Calculated properties

Ruddlesden-Popper Sr₃Mn₂O₇ by DFT (r2SCAN) -> unit cell volume (Z = 2) 288.0 Å³, volume per atom 12.00 Å³
SrLaO2(O2) in Cm by DFT (r2SCAN) -> unit cell volume (Z = 2) 199.0 Å³
Y₂NiZn in Fm3̄m by BLYP -> unit cell volume 351.1 Å³, number of atoms in the cell 16
LiInAlGeSb in R3m by r²SCAN+rVV10 -> unit cell volume (hexagonal axes, 15 atoms) 363.9 Å³
NaAsF₆ (sodium hexafluoroarsenate) in Pn3̄ by r²SCAN+rVV10 -> unit cell volume (32 atoms) 447.0 Å³, volume per atom 13.97 Å³
Cs2ZnMn2Se4 in P42/nnm by r²SCAN+rVV10 -> unit cell volume 515.9 Å³, number of atoms in the cell 18
Ca₄RuN₄ in P1̄ by PET-OMat-S (machine-learned potential) -> unit cell volume 278.4 Å³, number of formula units Z 2
Ca₃Ni₈Rh in R3̄m by DFT (r2SCAN) -> unit cell volume (hexagonal axes, 36 atoms) 523.4 Å³
NaSr₃Si₄ in Pmm2 by DFT (r2SCAN) -> unit cell volume (Z = 1) 215.2 Å³, volume per atom 26.90 Å³
CaMg₄Y in P6̄m2 by PET-MAD-S 1.6 (machine-learned potential) -> unit cell volume (12 atoms) 328.6 Å³
K₂TbErTe₄ in P2/m by r²SCAN+rVV10 -> unit cell volume 277.1 Å³, number of atoms in the cell 8
rutile niobium dioxide by DFT (PBEsol) -> unit cell volume (6 atoms) 69.95 Å³, volume per atom 11.66 Å³